| Formula | Space group | Case | Method | Result |
|---|---|---|---|---|
| Pt2Cu | - | slab model of the (001) surface, about 11 Å thick, with Ni for the outermost Pt | r2SCAN+SOC | density of states within about 0.2 eV of the Fermi level 1.056 states/eV per atom; largest spin moment on one atom 0.944 μB; largest orbital moment on one atom, in size 0.082 μB |
| LiY4Ru3 | P4/mmm, no. 123 | - | r²SCAN | reflectance (450 nm) 44 %; reflectance (550 nm) 53 %; reflectance (633 nm) 54 %; reflectance (650 nm) 54 % |
| SrPdAgSn2 | I-4m2 | - | r²SCAN | resistivity times mean free path along worst axis 15.1 ×10⁻¹⁶ Ω m² |
| C32H30N6O6V2 | P-1, no. 2 | - | r2SCAN+rVV10 | hole mass (along a) 12 m_e |
| BiInO4 | Cmmm | - | r²SCAN | states at the Fermi level 0.014 per eV per atom |
| MgHfPtZn | F-43m | - | PBEsol | density of states within about 0.2 eV of the Fermi level 0.450 states/eV per atom; mean Fermi velocity 4.300 10⁵ m/s |
| paramontroseite VO2 | - | - | HSE06 | calculated least direct gap 2.62 eV |
| HfCuAu2 | Pmmn, no. 59 | - | r²SCAN | permittivity at 633 nm (ε1) -0.29; permittivity at 633 nm (ε2) 15 |